DFT results

* ferroelectric orthorhombic HfO₂, (La(Hf)–La(Hf)) defect complex: HSE (remark: the host may rearrange around La_Hf–La_Hf(+1); the host may rearrange around La_Hf(+1)) binding energy of the complex (positive means attraction) for La(Hf)⁰ + La(Hf)⁺¹ ⇌ (La(Hf)–La(Hf))⁺¹ 0.53 eV
* wurtzite AlN [P6₃mc, #186], (Ti(Al)–Ga(Al)) defect complex: HSE binding energy of the complex (positive means attraction) for Fermi energy at the valence band edge 0.02 eV, binding energy of the complex (positive means attraction) for Fermi energy at mid-gap 0.02 eV, binding energy of the complex (positive means attraction) for Fermi energy at the conduction band edge -0.03 eV, binding energy of the complex (positive means attraction) for neutral defects 0.00 eV
* alpha-Al₂O₃, (Vac(Al)–Mg(Al)) defect complex: PBE0 (remark: Mg_Al–v_Al can rearrange into a lower defect; v_Al can rearrange into a lower defect) binding energy of the complex (positive means attraction) for Mg(Al)⁻¹ + Vac(Al)⁰ ⇌ (Mg(Al)–Vac(Al))⁻¹ 0.23 eV, binding energy of the complex (positive means attraction) for Mg(Al)⁻¹ + Vac(Al)⁻¹ ⇌ (Mg(Al)–Vac(Al))⁻² -0.08 eV, binding energy of the complex (positive means attraction) for Mg(Al)⁻¹ + Vac(Al)⁻² ⇌ (Mg(Al)–Vac(Al))⁻³ -0.29 eV
* monoclinic ZrO₂, (Ge(Zr)–Cl(O)) defect complex: r²SCAN binding energy of the complex (positive means attraction) for Cl(O)⁺¹ + Ge(Zr)⁰ ⇌ (Cl(O)–Ge(Zr))⁺¹ 1.19 eV, binding energy of the complex (positive means attraction) for Cl(O)⁺¹ + Ge(Zr)⁻² ⇌ (Cl(O)–Ge(Zr))⁻¹ 1.08 eV
* bixbyite In₂O₃, (Zr(In)–W(In)) defect complex: HSE binding energy of the complex (positive means attraction) for W(In)⁺³ + Zr(In)⁺¹ ⇌ (W(In)–Zr(In))⁺⁴ -0.90 eV, binding energy of the complex (positive means attraction) for W(In)⁺³ + Zr(In)⁺¹ + e⁻ ⇌ (W(In)–Zr(In))⁺³ -0.40 eV
* calcium fluoride (CaF₂) [Fm3̄m, #225], (Vac(Ca)–Vac(Ca)) defect complex: PBE0 (remark: v_Ca–v_Ca(-3) may not be converged) binding energy of the complex (positive means attraction) for Vac(Ca)⁻² + Vac(Ca)⁻¹ ⇌ (Vac(Ca)–Vac(Ca))⁻³ -0.42 eV
* rock-salt MgO, (Vac(O)–N(O)) defect complex: HSE binding energy of the complex (positive means attraction) for N(O)⁰ + Vac(O)⁺² ⇌ (N(O)–Vac(O))⁺² 0.27 eV, binding energy of the complex (positive means attraction) for N(O)⁻¹ + Vac(O)⁺² ⇌ (N(O)–Vac(O))⁺¹ 1.21 eV, binding energy of the complex (positive means attraction) for N(O)⁻¹ + Vac(O)⁺¹ ⇌ (N(O)–Vac(O))⁰ 0.61 eV, binding energy of the complex (positive means attraction) for N(O)⁻¹ + Vac(O)⁰ ⇌ (N(O)–Vac(O))⁻¹ 0.06 eV
* ZrSiO₄ [I4₁/amd, #141], (F(O)–Al(Si)) defect complex: HSE (remark: the host may rearrange around F_O(-1)) binding energy of the complex (positive means attraction) for Fermi level at the host's own trapped electron's level -0.61 eV
* 2H-WSe₂, (P(Se)–Mo(W)) defect complex: r²SCAN binding energy of the complex (positive means attraction) for Mo(W)⁰ + P(Se)⁰ ⇌ (Mo(W)–P(Se))⁰ -0.02 eV, binding energy of the complex (positive means attraction) for Mo(W)⁰ + P(Se)⁻¹ ⇌ (Mo(W)–P(Se))⁻¹ -0.01 eV
* wurtzite GaN [P63mc], Cd on Ga's site next to interstitial Li: r²SCAN binding energy of the complex (positive means attraction) for Cd(Ga)⁻¹ + Liᵢ⁺¹ ⇌ (Cd(Ga)–Liᵢ)⁰ 0.61 eV
* HfZrO4 [Pc], Sr on Hf's site next to Y on Zr's site, an ordered alloy: r²SCAN (remark: the host may rearrange around Sr_Hf–Y_Zr(0); the host may rearrange around Sr_Hf(+1)) binding energy of the complex (positive means attraction) for Sr(Hf)⁺¹ + Y(Zr)⁻¹ ⇌ (Sr(Hf)–Y(Zr))⁰ 0.22 eV
* zinc-blende CdTe [F-43m], As on Te's site next to interstitial H: HSE binding energy of the complex (positive means attraction) for As(Te)⁻¹ + Hᵢ⁺¹ ⇌ (As(Te)–Hᵢ)⁰ 1.15 eV